DFT results

Q: What does r²SCAN+rVV10 give for a-Al0.42Si0.36Hf0.22O1.28N0.34 (remark: a learned potential made the glass)?
A: The density ρ is 4.571 g/cm³, the E-modulus is 137.912 GPa, the average cation coordination number is 4.607, the mean nearest-neighbour bond distance is 1.857 Å and the formation energy per atom (E_form) is -2.772 eV per atom.

Task: estimate the DFT (r2SCAN) result for Hf2TaVC4 (I4/mmm).
Answer: density ρ 11.69 g/cm³, avg. NN distance r_NN 2.237 Å, cell parameter a 4.495 Å, c-axis lattice parameter 8.953 Å and average nearest-neighbor distance at the 6-coordinate V site 2.247 Å

Task: estimate the DFT (r2SCAN) result for manganese ferrite (R-3).
Answer: density ρ 3.95 g/cm³, decomposition energy (negative if stable) 49 meV per atom and cohesive energy (E_coh) 5.16 eV per atom
In experiments on MnFe2O4 (jacobsite, Fd-3m), the density is 5.1 g/cm³.

Q: What does r²SCAN+rVV10 give for a-Al2O3–Ta2O5 (72 mol% Al2O3, 28 mol% Ta2O5) (remark: a learned potential made the glass)?
A: The density ρ is 4.90 g/cm³.

Q: What does r²SCAN+rVV10 give for SrZrRu3Sn2 (P4/nmm)?
A: The density ρ is 8.43 g/cm³, the decomposition energy (negative if stable) is 132 meV per atom, the cohesive energy (E_coh) is 5.48 eV per atom and the N(E_F) is 0.46 per eV per atom.

Task: estimate the DFT (r2SCAN) result for Ag7Cr4O16 (R-3m).
Answer: density ρ 5.70 g/cm³, decomposition energy (negative if stable) 17 meV per atom, cohesive energy (E_coh) 4.12 eV per atom and N(E_F) 0.27 per eV per atom

Task: estimate the DFT (r2SCAN) result for Mg12Pt60O (C2) (NSP calculation).
Answer: density ρ 18.01 g/cm³, cohesive energy (E_coh) 5.40 eV per atom and N(E_F) 0.719 per eV per atom

Q: What does DFT (r2SCAN) give for MgSn2CdTe4 (P2/m)?
A: The density ρ is 6.135 g/cm³, the avg. NN distance r_NN is 3.060 Å, the cell parameter a is 7.582 Å, the lattice parameter b is 4.396 Å, the c-axis lattice parameter is 7.631 Å and the conventional unit cell angle β is 109.7 degrees.

Q: What does DFT-PBEsol give for silver gallium telluride (I4/mcm)?
A: The density ρ is 7.242 g/cm³, the avg. NN distance r_NN is 2.804 Å, the cell parameter a is 7.788 Å, the c-axis lattice parameter is 6.545 Å and the average nearest-neighbor distance at the 10-coordinate Ag site is 3.272 Å.
As measured, AgGaTe2 (chalcopyrite, I-42d) has a density of 6.08 g/cm³ (298 K).

Task: estimate the DFT (r2SCAN) result for ZnGaN2 (R-3m).
Answer: density ρ 5.81 g/cm³, decomposition energy (negative if stable) 107 meV per atom, cohesive energy (E_coh) 3.71 eV per atom and N(E_F) 0.05 per eV per atom

Q: What does DFT (r2SCAN) give for HfPtSi (Pnma)?
A: The density ρ is 13.90 g/cm³, the decomposition energy (negative if stable) is -97 meV per atom, the cohesive energy (E_coh) is 6.73 eV per atom and the N(E_F) is 0.07 per eV per atom.

Q: What does r²SCAN+rVV10 give for Co2PtTe6 (P-31m)?
A: The density ρ is 8.53 g/cm³, the decomposition energy (negative if stable) is 11 meV per atom, the cohesive energy (E_coh) is 3.72 eV per atom and the N(E_F) is 0.41 per eV per atom.

Q: What does r²SCAN+rVV10 give for a-Hf0.6Y0.4O0.86N0.62 (remark: a learned potential made the glass)?
A: The density ρ is 7.896 g/cm³, the E-modulus is 125.495 GPa, the average cation coordination number is 5.788, the mean nearest-neighbour bond distance is 2.209 Å and the formation energy per atom (E_form) is -2.875 eV per atom.

Task: estimate the r²SCAN+rVV10 result for MnZrSe3 (P21/m).
Answer: density ρ 5.48 g/cm³, decomposition energy (negative if stable) 2 meV per atom and cohesive energy (E_coh) 4.82 eV per atom

Q: What does DFT (r2SCAN) give for a-Ni55Si14N31 (at.%) (remark: a learned potential made the glass)?
A: The density ρ is 6.422 g/cm³, the mean coordination number is 8.680, the mean nearest-neighbour bond distance is 2.327 Å and the formation energy per atom (E_form) is -0.080 eV per atom.

Q: What does DFT (r2SCAN) give for CdZr4N3 (P63/mmc)?
A: The density ρ is 7.32 g/cm³, the decomposition energy (negative if stable) is 10 meV per atom, the cohesive energy (E_coh) is 6.28 eV per atom and the N(E_F) is 0.44 per eV per atom.